Q: What does PBEsol give for MgLi2SnTe4 in I-4, tetragonal (P = 1 GPa)?
A: The lowest optical phonon at the zone centre (negative if imaginary) is 31.45 cm⁻¹.

Task: estimate the r2SCAN + spin-orbit coupling result for Sn(PO4)(OH) in P-1, triclinic.
Answer: valence spin splitting 0.00 meV, valence spin splitting coefficient α 0.00 eV Å, conduction spin splitting 0.00 meV and conduction spin splitting coefficient α 0.00 eV Å

Task: estimate the r2SCAN+rVV10 result for TlHg2TcCl8 in P-1.
Answer: energy above hull 68 meV/atom, cohesive energy 2.69 eV/atom, density 5.30 g/cm³ and formation energy with spin-orbit coupling -0.925 eV/atom

Q: What does HSE06 give for the LaCu7O12 (100) surface in Im-3, cubic (terminated by a half-occupied layer of O, with LaCu3O4 beneath, from the bulk band edges)?
A: The surface ionization energy is 6.67 eV.

Q: What does HSE06 give for substitutional hafnium on the lithium site (Hf_Li) in ferroelectric LiNbO3 in R3c, rhombohedral?
A: The transition level above valence band (+3/+2) is 4.15 eV and the transition level below conduction band (+3/+2) is 0.97 eV.

Q: What does r2SCAN+U give for SrMnGe2O6 in C2/c?
A: The nearest neighbours (Ge–O) is 1.72 Å, the nearest neighbours (Mn–O) is 2.16 Å and the nearest neighbours (Sr–O) is 2.53 Å.

Task: estimate the r2SCAN+U shifted to the HSE06 gap result for Na3Ni3AsO8 in P-1, triclinic.
Answer: refractive index at 589 nm (nearly perpendicular to the ab plane) 1.99, refractive index at 589 nm (at 18° from b) 2.62 and refractive index at 589 nm (at 13° from a) 3.42

Q: What does HSE06+BSE give for BSiPN4 in R3 (+3% biaxial strain in the (10-10) plane)?
A: The binding energy of the lowest direct exciton is 0.791 eV, the energy of the lowest bright exciton is 5.017 eV and the refractive index at 589 nm with excitons is 2.044.

Q: What does r2SCAN give for La2ScPt3Al4 in P-4m2?
A: The reflectance (450 nm) is 46 %, the reflectance (550 nm) is 54 %, the reflectance (633 nm) is 57 % and the reflectance (650 nm) is 58 %.

Q: What does r2SCAN with HSE06 band edges give for interstitial O in ZnTi(BO3)2 in P21/c (in the growth that favours it most)?
A: The formation energy with Fermi level in mid gap is 3.44 eV.

Task: estimate the r2SCAN result for SrAuHg4 in P-6.
Answer: volume 25.4 Å³/atom

Q: What does r2SCAN+U+rVV10 give for Tl3AgMn2Br9 in P-3m1?
A: The sizes of spin moments (with spin-orbit coupling, Ag) is 0.15 μB, the sizes of spin moments (with spin-orbit coupling, Mn) is 4.36 μB and the net spin moment (with spin-orbit coupling) is 9.01 μB per formula unit.

Task: estimate the r2SCAN + spin-orbit coupling result for Y2CrO6 in I-42m.
Answer: r2SCAN gap with the coupling 2.62 eV

Task: estimate the r2SCAN+SOC result for CdPt5P in P4/mmm, tetragonal (in the unit cell of MgPt5P).
Answer: density of states within about 0.2 eV of the Fermi level 0.432 states/eV per atom

Task: estimate the r2SCAN result for Sr4Cu3Au in Pmm2.
Answer: shear modulus 16.9 GPa, Young's modulus 43.2 GPa, Poisson ratio 0.28, density 5.37 g/cm³, hydrostatic bulk modulus 31.8 GPa and universal anisotropy index 0.41

Task: estimate the r2SCAN+U+rVV10 result for Cs2TlCrCl6 in Fm-3m.
Answer: sizes of spin moments (with spin-orbit coupling, Cr) 2.77 μB